Computed values

r2SCAN predicts that Mg3Pd4Pt3P2 [Cmmm] has a hyperbolic window width of 0.00 eV and an average imaginary part of the interband relative permittivity (800–2500 nm) of 35.
r2SCAN gives As1 Ga1 Ni2 [P21/c, no. 14] a hyperbolic window width of 0.00 eV and an average imaginary part of the interband relative permittivity (800–2500 nm) of 34.
r2SCAN predicts that In7 Pt2 Y1 [I4/mmm, no. 139] has a hyperbolic window width of 0.00 eV and an average imaginary part of the interband relative permittivity (800–2500 nm) of 35.
r2SCAN predicts that Ga3 In5 Sr2 [P-4m2, no. 115] has a hyperbolic window width of 0.00 eV and an average imaginary part of the interband relative permittivity (800–2500 nm) of 31.
r2SCAN predicts that CaMg2Rh2 [P4/mbm] has a hyperbolic window width of 0.00 eV and an average imaginary part of the interband relative permittivity (800–2500 nm) of 35.
r2SCAN predicts that Co3 Ga2 Mn3 [Pmmm, no. 47] has a hyperbolic window width of 0.00 eV and an average imaginary part of the interband relative permittivity (800–2500 nm) of 39.
r2SCAN predicts that Y2Pt2Ag [P4/mbm] has a hyperbolic window width of 0.00 eV and an average imaginary part of the interband relative permittivity (800–2500 nm) of 41.
r2SCAN predicts that As4 Ca2 Mg1 Pd3 [P-4m2, no. 115] has a hyperbolic window width of 0.00 eV and an average imaginary part of the interband relative permittivity (800–2500 nm) of 27.